| Crystal | Space group | Functional | Result |
|---|---|---|---|
| Ni2RuRh | I-4m2 | r²SCAN | atomic volume 12.1 Å³ per atom |
| CsCrP2Se5S2 | C2 | r2SCAN+rVV10 | E above hull 0.0 meV atom⁻¹; crystal binding energy relative to isolated atoms 3.45 eV/atom; D_calc 3.89 g/cc |